Computed values

1. bismuth aluminum iodide (Bi2AlI5) (P21/m): r2SCAN+rVV10 unit cell volume 666.6 Å³, number of formula units Z 2
2. TaMoCo4 intermetallic (P-3m1): PBEsol conventional cell volume (12 atoms) 142.7 Å³
3. chromium (Cr) (Im-3m): PBE conventional cell volume (2 atoms) 23.09 Å³
4. Al2PSb (R-3m): r2SCAN cell volume (hexagonal axes) 234.3 Å³, number of formula units Z 3